Calculated properties

## NaSmS2 in R-3m
DFT (r2SCAN) results
remark: 4f levels left out
E_hull: 0.0 meV/atom
mass density: 4.16 g/cm³